Calculated properties

Q: What does PET-MAD-S 1.6 (machine-learned potential) give for CaGe6N8 (space group Imm2)?
A: The conventional cell volume is 411.1 Å³ and the number of formula units Z is 2.

Q: What does PET-MAD-S 1.6 (machine-learned potential) give for LaAuGe2 (space group P21/m)?
A: The conventional cell volume is 177.5 Å³ and the number of formula units Z is 2.

Q: What does r2SCAN+rVV10 give for BaZnOSe (space group Cmcm)?
A: The conventional cell volume (16 atoms) is 328.6 Å³.

Q: What does r²SCAN give for CaMgF4 (space group I41/a)?
A: The conventional cell volume (Z = 4) is 297.1 Å³.